| compound | symmetry | theory | electronic density of states near the Fermi level (within about 0.4 eV) [states/eV per atom] | ω_max(Γ) of the simulation cell [cm⁻¹] | alloy formation enthalpy from the Pm parent compounds AlInGaBAs4 and AlInGaBSb4 [meV atom⁻¹] |
|---|---|---|---|---|---|
| AlInGaBSb3As | Pm | r²SCAN | 0.076 | 520.8 | 53.59 |